BaRuZnP (P4/nmm) by r²SCAN → absorption of a small sphere in water (400 to 700 nm) 22 μm²/μm³, absorption of a small sphere in water (700 to 1350 nm) 7.0 μm²/μm³
CaAl₂SiO₆ (Cc), holes in the valence band by HSE06 with spin–orbit coupling (remark: The holes are so heavy that they may hop rather than move in bands, which the calculation assumes) → highest power factor over relaxation time (300 K) 9.3 ×10¹⁰ W/(m K² s), highest power factor over relaxation time (600 K) 11 ×10¹⁰ W/(m K² s), highest power factor over relaxation time (900 K) 11 ×10¹⁰ W/(m K² s)
RhPt2Zn (P4/mmm) by r²SCAN → interband ε2 (0.5 eV) 78, interband ε2 (0.75 eV) 49, interband ε2 (1 eV) 54, interband ε2 (1.25 eV) 52, interband ε2 (1.5 eV) 38, interband ε2 (2 eV) 18
tungsten oxytetrafluoride (WOF₄) (P1̄) by r2SCANh → energy of formation -2.77 eV per atom [observed: WOF4 (C2/m): formation enthalpy -1407 kJ/mol (298 K)]
Y₆IrO₁₂ (R3̄), uniaxially strained by +3% along [0001] by r²SCAN → largest spin moment on one atom 1.675 μB, energy relative to the unstrained cell 6.838 meV/atom, uniaxial stress, positive in tension 5.384 GPa
AgInF₄ (P2₁/c), negative charge carriers (e⁻) by r2SCAN with spin–orbit coupling → highest power factor over relaxation time (300 K) 2.9 ×10¹⁰ W/(m K² s), highest power factor over relaxation time (600 K) 8.0 ×10¹⁰ W/(m K² s), highest power factor over relaxation time (900 K) 15 ×10¹⁰ W/(m K² s)
Ta₂Pt (I4/mmm) by HSE12s → computed band gap 0.00 eV
NaNbO₂F₂(100) surface (P2₁/c), terminated by F over Na by r²SCAN → surface energy 0.26 J/m²
Mg5Pt6Ge (Cmmm) by r²SCAN → computed band gap 0.00 eV
InGaBP3 (Cm), (010) surface, 9.1 Å film by MS1 → computed band gap 1.34 eV
Rb2LiYAt6 (Fm-3m) by r2SCAN+rVV10 → volume 44.7 Å³ per atom
Ba₄InO (Cmcm) by r2SCAN+rVV10 → nearest neighbours (Ba–O) 2.66 Å, nearest neighbours (Ba–In) 3.74 Å